Q: What does r2SCAN+rVV10 give for BaAg6Sn2 (space group P4/mmm)?
A: The conventional cell volume (9 atoms) is 201.4 Å³.

Q: What does DFT (r2SCAN) give for aluminum orthoniobate (space group F-43m)?
A: The conventional cell volume (24 atoms) is 566.3 Å³.

Task: estimate the DFT (r2SCAN) result for Li4PdPt4O12 (space group C2/c).
Answer: conventional cell volume (Z = 4) 937.4 Å³

Q: What does DFT (r2SCAN) give for Lu4Zn15 (space group C2/m)?
A: The conventional cell volume is 643.3 Å³ and the number of formula units Z is 2.

Task: estimate the PET-OMat-S (machine-learned potential) result for Si7C (space group Pmm2).
Answer: conventional cell volume 139.6 Å³ and number of formula units Z 1

Q: What does DFT (r2SCAN) give for PdIrO4 (space group P2/m)?
A: The conventional cell volume (Z = 1) is 64.02 Å³.

Task: estimate the r2SCAN+U result for scheelite-type PbWO4 (space group I41/a).
Answer: conventional cell volume 361.4 Å³ and number of atoms in the cell 24

Task: estimate the DFT-PBEsol result for MgZr2Ti (space group P4/mmm).
Answer: conventional cell volume (4 atoms) 83.61 Å³

Task: estimate the DFT-PBEsol result for MgHgZnTe3 (space group Cm).
Answer: conventional cell volume 1528 Å³, number of formula units Z 8 and volume per atom 31.83 Å³

Task: estimate the PBE0 result for A15 Mo3Ga.
Answer: conventional cell volume (Z = 2) 118.8 Å³ and volume per atom 14.85 Å³

Task: estimate the r2SCAN+D3(BJ) result for TaWS2Se2 (space group P3m1).
Answer: conventional cell volume 119.7 Å³ and number of formula units Z 1

Task: estimate the r2SCAN+rVV10 result for YMoC2 (space group Pnma).
Answer: conventional cell volume (Z = 4) 206.9 Å³